First-principles data

* C2H7ClN4O4S in P-1: r2SCAN+rVV10 shifted to the HSE06 gap long-wavelength refractive index 1.71, optical dielectric constant 2.93, n at 589 nm 1.74, long-wavelength Δn 0.277, birefringence at a wavelength of 589 nm 0.310, Abbe's number 31
* B3 H4 Na3 O8 in Cc: r2SCAN static relative permittivity 7
* Ag1 Ba1 Ge1 Li1 S4 in I-4: r2SCAN hole effective mass mh* in the (001) plane 0.82 m_0, effective mass of holes in the c direction 1.2 m_0
* CdZnSe2 in Cm, Sm on Cd's site, site 2a at 0.24 0 0.73, in the growth that favours it most: r2SCAN+rVV10 with HSE06 band edges formation energy (EF = Eg/2) 0.96 eV
* Al2 N1 P1 in R3m: r2SCAN lowest zone-center optical phonon frequency (negative if imaginary) 160.0 cm-1
* monoclinic ScTaO4(110) with an orthorhombic Ni2Si(001) overlayer: r2SCAN+rVV10 with HSE06 band edges (remark: this method failed a lab check: a barrier's change between two metals on one substrate) electron Schottky barrier 1.75 eV, hole Schottky barrier 4.04 eV
* I-42d AgGaTe2(101) on Fm-3m LiBr(100): r2SCAN+rVV10 with HSE06 band edges VBM of AgGaTe2 relative to LiBr 2.31 eV, CBM of AgGaTe2 relative to LiBr -2.76 eV
* LiAsF6·H2O in Imma: r2SCAN 11 component of the elastic stiffness tensor in Voigt notation 50.0 GPa, 12 component of the elastic stiffness tensor in Voigt notation 17.7 GPa, 13 component of the elastic stiffness tensor in Voigt notation 11.0 GPa, 22 component of the elastic stiffness tensor in Voigt notation 66.1 GPa, 23 component of the elastic stiffness tensor in Voigt notation 13.5 GPa, 33 component of the elastic stiffness tensor in Voigt notation 34.6 GPa
* Cs2 S5 U2 in Cmce: r2SCAN+rVV10 shortest U–S bond length 2.70 Å, shortest Cs–S bond length 3.45 Å
* Li3NbO4 (trilithium niobate) in I-43m, O_i defect: HSE06 (2+/1+) level relative to the valence band maximum 0.58 eV, (2+/1+) level's depth below the conduction band minimum 5.06 eV, (1+/0) level relative to the valence band maximum 1.18 eV, (1+/0) level's depth below the conduction band minimum 4.47 eV, (0/2-) level relative to the valence band maximum 3.58 eV, (0/2-) level's depth below the conduction band minimum 2.07 eV
* Mo1 Ti3 in Cmcm: r2SCAN, for the best-conducting or the mean polarisation (remark: above a zero of ε1 at 2.29 eV that is too damped to count) first plasmon energy Ep (best-conducting or mean polarisation) 10.35 eV
* Ca1 La5 Sn3 in P63/mcm: r2SCAN volume 32 Å³/atom